BaNiSb (P2₁3); r²SCAN+rVV10; quadrupole coupling size (Ni): 5.25 MHz; highest NQR line (Ni): 2.62 MHz; field gradient Vzz (Sb): 3.55 ×10²¹ V/m²; field gradient's asymmetry (Sb): 0.00; quadrupole coupling size (Sb): 46.6 MHz; highest NQR line (Sb): 14.0 MHz
Ca₄As₃ (Pbam), Sn incorporated on the As sublattice (SnAs), 4f site at (0, 0.5, 0.12); r²SCAN+rVV10 with HSE06 band edges (remark: further charges may be stable); unpaired electrons (charge 0): 1; unpaired electrons (charge -1): 0.00
Ta₅Ge₃(101) (I4/mcm); BEEF-vdW, on RPBE's structures; adsorption energy of H by BEEF-vdW: -0.85 eV
MgCoO₃ (P1̄), u: 11.0, double counting: following, bands: pbesol, kelvin: 600; PBEsol+DMFT at 600 K with U = 11 eV; magnetic ions' share of the states at the poorer edge of the gap by DMFT, taken as 0 if there is no gap or a wide band sets it: 0.00 %